DFT results

Compound, Symmetry, Case, Functional, Remark, Result
FeRh2Al3, "P4/mmm, No. 123", +5.4% shear strain between [100] and [001], OFR2, -, calculated band gap 0.00 eV
CdSO4·H2O, "P21/c, No. 14", Li interstitial, r²SCAN with HSE06 band edges, further charges may be stable, zero phonon line (hole capture at charge 0) 4.47 eV; relaxation energy (hole capture at charge 0) 1.90 eV; mean phonon energy (hole capture at charge 0) 61 meV; classical barrier to nonradiative capture (hole capture at charge 0) 0.87 eV; emission peak if radiative (hole capture at charge 0) 2.57 eV; emission width at 300 K (hole capture at charge 0) 0.88 eV
CsBe2(BO3)F2, R32, -, r²SCAN, -, energy of formation -3.04 eV/atom
V4Ga2N, "I41/amd, No. 141", -, r²SCAN, -, plasma frequency 1.99 eV; rms Fermi velocity 2.09 ×10⁵ m/s; resistivity times mean free path 28.3 ×10⁻¹⁶ Ω m²; lowest plasma frequency 1.49 eV; highest plasma frequency 2.20 eV; resistivity times mean free path along best axis 23.4 ×10⁻¹⁶ Ω m²